Calculated properties

1. BaTi2Rh2 (I4/mmm): r²SCAN net magnetization 0.0 μ_B/atom
2. SrGd2Se4 (Fd-3m, #227): r²SCAN maximum local magnetic moment 6.99 μ_B, magnetization 0.00 T, energy change from FM to the most stable non-FM ordering -2 meV per magnetic atom
3. ordered Sc0.5Ga0.5N (P3m1, #156): PBE computed minimum direct band gap 2.335 eV
4. BaAlSiH (P3m1, #156), uniaxial strain ε = -0.8% along [0001]: GW (G₀W₀@PBE) computed electronic band gap 1.0 eV
5. CuAu5 (P-62m, #189): r²SCAN enthalpy of formation 0.0 eV per atom
6. WTeO5 (P21): r²SCAN computed electronic band gap 2.8 eV
7. diamond (carbon): PBE (remark: without LO-TO splitting) maximum zone-center phonon frequency (no LO-TO splitting) 1294 cm-1; vs experimental value: highest zone-centre phonon = 1332 cm⁻¹ (diamond, single crystal, T2g, Raman)
8. sodium tantalate (R3m, #160): r2SCAN+rVV10 mass per unit volume 6.84 g cm⁻³, energy relative to competing phases 29 meV/atom, E_coh per atom 6.51 eV per atom; vs experimental value: NaTaO3 (Pnma): density = 7.127 g/cm³ (single crystal)